r²SCAN gives tetragonal KCu2Si2 [I4/mmm] a total magnetic moment per atom of 0.00 μB/atom.
r²SCAN predicts that cubic Cu6MgO8 [Fm-3m] has an average frequency weighted by the Cu partial VDOS of 242 1/cm, an average frequency weighted by the Mg partial VDOS of 272 1/cm and an average frequency weighted by the O partial VDOS of 455 1/cm.
GFN1-xTB (tight binding) gives CuAu-ordered GaAlAs2 [P-4m2] (pressure: 8 GPa) a V/N of 20.7 Å^3/atom.
r2SCAN+rVV10 with HSE06 band edges gives P6/mmm LaCu2(10-11) on Pmc21 AlInN2(010) [wurtzite (10-10)], fit 3 (remark: this method failed a lab check: a barrier's change between two metals on one substrate) an n-SBH of 0.578 eV and a p-SBH of 1.94 eV.
r2SCAN+rVV10 with HSE06 band edges predicts that KCl(001) (rock salt type) covered by Ru(0001) has an n-SBH of 2.75 eV.
r2SCAN+rVV10 gives SrLa2SnN [P4/mmm] an avg. Bader charge (Sr) of 1.29 e, an avg. Bader charge (La) of 1.35 e, an avg. Bader charge (Sn) of -2.12 e and an avg. Bader charge (N) of -1.87 e.
r2SCAN+rVV10 with HSE06 band edges predicts that I4/mcm Fe2B(101) on R3m GeTe(11-20) (remark: this method failed a lab check: a barrier's change between two metals on one substrate) has an n-SBH of 0.650 eV.
r²SCAN gives tetragonal La2MnNi3As4 [P-4m2] an E_f of -0.92 eV per atom.
r²SCAN predicts that orthorhombic Sr2Pt8As [Amm2] has a Pt 5d PDOS per atom integrated over occupied states of 9.0, a DOS-weighted average of E − EF over occupied Pt 5d states of -3.12 eV, an As 4s PDOS per atom integrated over occupied states of 1.6, a DOS-weighted average of E − EF over occupied As 4s states of -12.53 eV, an As 4p PDOS per atom integrated over occupied states of 3.6 and a DOS-weighted average of E − EF over occupied As 4p states of -5.07 eV.
r2SCAN+rVV10 gives orthorhombic TlGdAgTe3 [Cmcm] an E_f of -0.78 eV per atom.
r²SCAN gives rhombohedral LiMgHf2Rh4 [R-3m] an electric field gradient Vzz at Li of -0.01 ×10²¹ V/m², an electric field gradient Vzz at Mg of 0.06 ×10²¹ V/m², an EFG asymmetry parameter η at the Mg site of 0.00, a Mg quadrupolar coupling constant CQ (absolute value) of 0.305 MHz, a Mg NQR frequency ν_NQR (highest line) of 0.092 MHz and an electric field gradient Vzz at Hf of 0.19 ×10²¹ V/m².
HSE06 gives tetragonal CdZnSi2P4 [I-4] a calculated minimum direct energy gap of 2.13 eV and a bandgap calculated with spin–orbit coupling (SOC) of 2.12 eV.
r2SCAN+U predicts that tetragonal BeCrO4 [I-4] has a calculated bandgap energy of 2.88 eV.
r2SCAN with HSE06 band edges gives Ni on Al's site in Ca3Al2P4 [C2/c] (in the growth that favours it most) a formation energy at the VBM for charge state +3 of 2.12 eV, a formation energy at the VBM for charge state +2 of 1.61 eV, a formation energy at the VBM for charge state +1 of 1.41 eV, a formation energy at the VBM for charge state 0 of 1.67 eV, a formation energy at the VBM for charge state -1 of 2.18 eV and a formation energy at the VBM for charge state -2 of 3.40 eV.
r²SCAN gives monoclinic CaSnV2O8 [C2/m] (600 K) a median free path ℓ of the phonons that carry heat of 9.7 nm, a median group velocity vg of the heat carriers of 2.8 km s⁻¹ and a median relaxation time τ of the heat carriers of 3.0 ps.
r2SCAN with HSE06 band edges predicts that a Cl dopant on a S site (Cl_{S}) in tetragonal CdBeS2 [I-42d] (growth conditions most conducive to defect formation) (remark: further charges may be stable) has a formation energy for EF in the middle of the band gap of 0.44 eV.
r²SCAN predicts that the tetragonal Mg3MnTe4 (103) surface [I-42m] has a surface formation energy of 0.49 J/m2.
r²SCAN gives the tetragonal SrZnAsF (101) surface [P4/nmm] (As-terminated, with ZnF beneath) an offset of occupied surface levels above the VB edge of 0.13 eV and a direction-averaged surface stress (tensile positive) of 0.6 N/m.
r²SCAN gives tetragonal Pd6PtZn [P4/mmm] a Js of 0.14 T and a spin polarization at the Fermi level of -42 %.
r2SCAN+rVV10 predicts that 4H-CdBr2 has a hull distance of 0.0 meV/atom, a cohesive energy (E_coh) of 2.48 eV per atom and a ρ_calc of 5.24 g/cc. In experiments on CdBr2 (R-3m), the cohesive energy is 2.27 eV per atom. In experiments on CdBr2 (hexagonal), the density is 5.192 g/cm³.
r2SCAN+rVV10 gives BiIn3Te2 [I4/mmm] a total magnetic moment per atom of 0.00 μB/atom.
r²SCAN predicts that orthorhombic CaMg10Ag2 [Fmmm] has an unscreened Drude plasma energy of 5.40 eV, a smallest principal value of unscreened ħω_p of 5.28 eV, a lowest bulk plasmon energy of 10.15 eV, a plasmonic quality factor −ε1/ε2 at 633 nm of 1.4, a solar absorptance of an opaque sample of 18 % and a VLT (10 nm film) of 26 %.
r²SCAN gives tetragonal W5B4C [P-4m2] an elastic shear modulus of 203 GPa and an elastic modulus (E) of 514 GPa.
r²SCAN predicts that Ca5Cu2In [I4/mcm] has a 3d-projected local density of states at the Fermi level per eV per calcium atom of 0.41, a 3d-projected local density of states at the Fermi level per eV per copper atom of 0.044, a 5s-projected local density of states at the Fermi level per eV per indium atom of 0.018 and a 5p-projected local density of states at the Fermi level per eV per indium atom of 0.77.
r²SCAN predicts that monoclinic Ta3Nb2W4 [C2/m] has an average atomic basin volume of tantalum from Bader analysis of 15.8 Å^3, an average atomic basin volume of niobium from Bader analysis of 15.7 Å^3 and an average atomic basin volume of tungsten from Bader analysis of 18.4 Å^3.
r2SCAN+rVV10 with dielectric-dependent hybrid r2SCAN band edges predicts that GaSb(110) [F-43m]/ZnTe(110) [F-43m] (remark: this method missed its lab check) has a CBO (GaSb − ZnTe) of -0.83 eV. Measurements on the interface of GaSb with ZnTe find a conduction band offset of 1.25 eV (ZnTe's edge is the higher, (110) face, crystalline ZnTe on GaSb(110), photoemission).
HSE06 predicts that tetragonal CaCuSF [P4/nmm] has a calculated bandgap energy of 2.91 eV.
r²SCAN predicts that orthorhombic ThFe5P3 [Pnma] has a Js of 1.12 T and a spin polarization at the Fermi level of -36 %.
GGA-PBEsol gives monoclinic RhCoRu2Ni2 [Cm] (pressure: 8 GPa) a total magnetic moment per atom of 0.30 μB/atom.
r²SCAN gives Y3Ir2Cu [Pnma] a 4d-projected local density of states at the Fermi level per eV per yttrium atom of 0.48, a 5d-projected local density of states at the Fermi level per eV per iridium atom of 0.25 and a 3d-projected local density of states at the Fermi level per eV per copper atom of 0.063.
r2SCAN+U shifted to the HSE06 gap predicts that trigonal NaScVCl6 [P-31c] has a n(E ⊥ c) at 589 nm of 1.83 and a c-axis refractive index at 589 nm of 1.78.
r2SCAN+rVV10 predicts that LaY2As2 [P4/mbm] has a largest sphere-integrated spin magnetisation of 0.17 μ_B.